Computed values

r2SCAN+rVV10 gives Bi2KCl8 in #65 a daylight through a 10 nm film of 96 %, a width of hyperbolic range of 1.37 eV and a mean interband ε2 from 800 to 2500 nm of 0.01.
r²SCAN predicts that Ta2Ba3O7 in #139 has a daylight through a 10 nm film of 93 %, a width of hyperbolic range of 0.21 eV and a mean interband ε2 from 800 to 2500 nm of 7.7.
r²SCAN predicts that Ga2PtPdCa in #119 has a daylight through a 10 nm film of 36 %, a width of hyperbolic range of 0.00 eV and a mean interband ε2 from 800 to 2500 nm of 45.
r2SCAN+rVV10 predicts that SnSbSe4 in P2/m has a daylight through a 10 nm film of 48 %, a width of hyperbolic range of 0.31 eV and a mean interband ε2 from 800 to 2500 nm of 3.5.
r²SCAN gives Zr6CN5 in #12 a daylight through a 10 nm film of 74 %, a width of hyperbolic range of 0.00 eV and a mean interband ε2 from 800 to 2500 nm of 29.
r²SCAN predicts that AuMgSr in #129 has a daylight through a 10 nm film of 36 %, a width of hyperbolic range of 0.00 eV and a mean interband ε2 from 800 to 2500 nm of 23.
r²SCAN gives LaHf2N3 in P-3m1 a daylight through a 10 nm film of 72 %, a width of hyperbolic range of 0.00 eV and a mean interband ε2 from 800 to 2500 nm of 32.
r²SCAN predicts that Y6PSe2S3 in #12 has a daylight through a 10 nm film of 79 %, a width of hyperbolic range of 0.00 eV and a mean interband ε2 from 800 to 2500 nm of 27.
r²SCAN predicts that Lu2CH2 in #164 has a daylight through a 10 nm film of 42 %, a width of hyperbolic range of 0.00 eV and a mean interband ε2 from 800 to 2500 nm of 3.1.
r²SCAN gives Y3NbN4 in Cmmm a daylight through a 10 nm film of 74 %, a width of hyperbolic range of 0.11 eV and a mean interband ε2 from 800 to 2500 nm of 6.3.